First-principles data

[r2SCAN] MgCu2-type YPt2: interband contribution to ε_2 at 0.5 eV = 48, interband contribution to ε_2 at 0.75 eV = 69, interband contribution to ε_2 at 1 eV = 33, interband contribution to ε_2 at 1.25 eV = 31, interband contribution to ε_2 at 1.5 eV = 18, interband contribution to ε_2 at 2 eV = 37
[r2SCAN] rhombohedral Ba2 Ga6 Ni1 Ru1 (R-3m, no. 166): ρλ along the worst axis = 65.4 ×10⁻¹⁶ Ω m²